Simulation summary

- ordered Ga0.75Al0.25P0.25As0.75 [Pmm2], -1.5% biaxial strain parallel to (001): PBEsol (remark: doubtful) static dielectric constant ε_0 13.7
- RbAg2RhF6 [R-3], (11-20) biaxial strain, ε_∥ = +1.6%, ε_⊥ = 0: PBEsol static dielectric constant ε_0 7.0